NaCl-type NdN, temperature: 600, doping: 20 by a constant relaxation time in r²SCAN with spin-orbit coupling => thermopower at 600 K for electron doping of 10²⁰ cm⁻³ within the constant scattering time approximation -112 μV K⁻¹, CRTA Seebeck coefficient α at a p-type carrier density of 10²⁰ cm⁻³ and 600 K 233 μV K⁻¹